First-principles data

magnesium aluminum oxide (MgAl₂O₄) (R3m) | r2SCAN | energy above the convex hull: 16 meV atom⁻¹ | cohesive energy (E_coh): 6.13 eV/atom | density ρ: 3.58 g/cm3; vs measured: MgAl2O4 (Fd-3m): cohesive energy 6.101 eV per atom; MgAl2O4 (spinel, Fd-3m): density 3.58 g/cm³ (transparent ceramic)
magnesium niobium iridium antimonide (MgNb₂Ir₃Sb₃) (Cc) | r2SCAN | energy above the convex hull: 0.0 meV atom⁻¹ | cohesive energy (E_coh): 5.53 eV/atom | density ρ: 10.63 g/cm3 | E_form (SOC): -0.674 eV/atom
Fr1 O8 (Immm) | r2SCAN | energy above the convex hull: 0.0 meV atom⁻¹ | density ρ: 3.87 g/cm3 | E_form (SOC): -0.337 eV/atom
silver magnesium titanium sulfide (Ag₂MgTiS₄) (I4̄) | r2SCAN | energy above the convex hull: 27 meV atom⁻¹ | cohesive energy (E_coh): 3.99 eV/atom | density ρ: 3.80 g/cm3
rubidium zinc chloride (Rb₃ZnCl₅) (I4/mcm) | r²SCAN+rVV10 | energy above the convex hull: 0.0 meV atom⁻¹ | cohesive energy (E_coh): 3.26 eV/atom | density ρ: 3.15 g/cm3
barium hafnium titanium oxide (Ba₈HfTi₇O₂₄) (I4mm) | r2SCAN | energy above the convex hull: 6 meV atom⁻¹ | cohesive energy (E_coh): 6.52 eV/atom | density ρ: 6.31 g/cm3 | E_form (SOC): -3.433 eV/atom
C₂H₄AgN₃S₂ (P2₁/c) | r²SCAN+rVV10 | energy above the convex hull: 89 meV atom⁻¹ | cohesive energy (E_coh): 4.16 eV/atom | density ρ: 2.67 g/cm3
LiTlSnBr6 (P-31c) | r²SCAN+rVV10 | energy above the convex hull: 51 meV atom⁻¹ | cohesive energy (E_coh): 2.82 eV/atom | density ρ: 4.62 g/cm3 | E_form (SOC): -0.979 eV/atom